Calculated properties

r2SCAN+rVV10 predicts that OsRbCsO$_{4}$ (I$\bar{4}$) has an energy above hull of 97 meV/atom, a cohesive energy of 4.57 eV/atom, a density of 4.33 g/cm³ and a formation energy with spin-orbit coupling of -1.487 eV/atom. r²SCAN predicts that Re$_{3}$Gd$_{2}$B$_{6}$ (C2/c) has a resistivity times mean free path along worst axis of 36.2 ×10⁻¹⁶ Ω m² and a spin polarisation of current of 15 %. r²SCAN gives PdZrAs (P$\bar{6}$2m) (remark: metallic, and in good metals electrons carry most of the heat) a bulk over shear modulus of 2.59, a longitudinal sound speed of 5.16 km/s, a transverse sound speed of 2.61 km/s, a mean sound speed of 2.92 km/s, a Debye temperature of 336 K and a minimum lattice thermal conductivity of 0.86 W/(m K). SevenNet-0 (machine-learned potential) predicts that InAlTe3 (Pm-3m) has a formation energy of 0.0 eV per atom. GW (G0W0 from r2SCAN) gives YBaGe$_{4}$N$_{7}$ (P6$_{3}$mc) a computed least direct gap of 3.07 eV, a quasiparticle weight at valence top of 0.77, a quasiparticle weight at conduction bottom of 0.82, a computed band gap with spin-orbit coupling of 3.07 eV and a computed least direct gap with spin-orbit coupling of 3.07 eV. G0W0 from HSE06 predicts that CuLiO$_{2}$ (Fd$\bar{3}$m) (start: HSE06) has a band gap by G0W0 from HSE06 of 2.69 eV, a least direct gap within one spin by G0W0 from HSE06 of 3.05 eV, a splitting of the conduction edge between the spins by G0W0 from HSE06 of 4.13 eV and a splitting of the valence edge between the spins by G0W0 from HSE06 of 0.05 eV. r²SCAN gives ReSc$_{3}$O (C2/m) a bulk modulus of 132 GPa. r2SCAN+SOC predicts that BiSnHgAs (I2$_{1}$2$_{1}$2$_{1}$) has a formation energy of 0.0 eV per atom.